When tetragonal Hf-Zr-Ti-Pd compound HfZrTi2Pd2 (space group I4/mmm, #139) is calculated with PBEsol, the unit cell volume (24 atoms) is 416.4 Å³.
When orthorhombic CdHgSTe (space group Pmm2, #25) is calculated with SOGGA, the cell volume is 232.7 Å³ and the number of atoms in the cell is 8.
We ran MACE-MPA-0 (machine-learned potential) on tetragonal Ti-Ta-Zn compound TiTaZn4 (space group P4/mmm, #123) and found that its cell volume is 89.88 Å³ and its number of atoms in the cell is 6.
We ran PET-OMat-S (machine-learned potential) on hexagonal molybdenum arsenide (MoAs) (space group P6_3/mmc, #194) and found that its volume of the conventional unit cell (Z = 2) is 65.17 Å³.
We ran SevenNet-l3i5+D3(BJ) (machine-learned potential) on trigonal Mg2STe (space group P3m1, #156) and found that its volume of the conventional unit cell (4 atoms) is 108.9 Å³ and its volume per atom is 27.22 Å³.
We ran r2SCAN+SOC on tetragonal Y-Ag-Zn-Al compound YAgZnAl2 (space group I4mm, #107) and found that its unit cell volume (10 atoms) is 190.5 Å³ and its volume per atom is 19.05 Å³.
We ran PBEsol on cubic Pt3Al and found that its unit-cell volume (Z = 1) is 58.03 Å³.
We ran SevenNet-l3i5 (machine-learned potential) on B2 RuAl and found that its conventional cell volume is 27.14 Å³ and its number of formula units Z is 1.
When RaI2Br2 (space group P1) is calculated with PBEsol, the unit cell volume (Z = 2) is 385.4 Å³ and the volume per atom is 38.54 Å³.
When hexagonal In-Bi compound InBi2 (space group P6/mmm, #191) is calculated with r2SCAN+rVV10, the unit-cell volume (3 atoms) is 91.47 Å³.
We ran SevenNet-0 (machine-learned potential) on monoclinic AgTeO3 (space group P2_1/m, #11) and found that its cell volume (20 atoms) is 287.8 Å³ and its volume per atom is 14.39 Å³.
We ran r²SCAN on tetragonal YIrBN (space group P4/nmm, #129) and found that its conventional cell volume is 103.4 Å³ and its number of atoms in the cell is 8.
When monoclinic Y2Mn2Si2C (space group C2/m, #12) is calculated with r²SCAN, the unit cell volume (Z = 2) is 230.4 Å³.
We ran r²SCAN on monoclinic Cr-Fe-Co compound Cr3FeCo8 (space group Cm, #8) and found that its volume of the conventional unit cell is 244.4 Å³ and its number of atoms in the cell is 24.
We ran PBEsol+U on trigonal MgZn5Se4Te2 (space group P3m1, #156) and found that its unit cell volume (12 atoms) is 294.6 Å³ and its volume per atom is 24.55 Å³.
We ran r²SCAN on tetragonal GaBP2 (space group P-4m2, #115) and found that its volume of the unit cell (4 atoms) is 62.58 Å³.